DFT results

## 2H-niobium(IV) telluride
r2SCAN+rVV10 results
450 nm reflectance: 35 %
550 nm reflectance: 41 %
633 nm reflectance: 39 %
650 nm reflectance: 37 %

## Ag3Ti3S8 (No. 166)
r²SCAN results
450 nm reflectance: 28 %
550 nm reflectance: 38 %
633 nm reflectance: 35 %
650 nm reflectance: 35 %